Computed values

* CrNb$_{4}$ZrC$_{6}$ (space group P2/m, #10), Zr$_\text{Nb}^{0}$ (site 2 of 2), 24-atom cell: GGA-PBEsol (remark: not the ground state) average DOS within approximately ±0.4 eV of the Fermi level 0.401 states/eV per atom, degree of spin polarisation around E$_{F}$ 12.49 %, net μ$_{spin}$ per cell 3.255 Bohr magnetons, largest atomic spin magnetic moment 1.613 Bohr magnetons
* Ga$_{3}$Pd$_{2}$Sr (space group P6/mmm, #191), Vac$_\text{Sr}^{0}$, 36-atom cell: r2SCAN+SOC average DOS within approximately ±0.4 eV of the Fermi level 0.465 states/eV per atom
* NiRu$_{2}$ (space group Pnma, #62), on the lattice of Co2Ni: vdW-DF2 average DOS within approximately ±0.4 eV of the Fermi level 0.953 states/eV per atom
* Ni$_{2}$Mn (space group P2$_{1}$/m, #11), +3% uniaxial strain along [100], other dimensions held: HSE12s (remark: doubtful: the cells may be in different spin or electronic states, so their differences needn't come from the stated change) average DOS within approximately ±0.4 eV of the Fermi level 0.310 states/eV per atom, degree of spin polarisation around E$_{F}$ -6.83 %, largest atomic spin magnetic moment 4.325 Bohr magnetons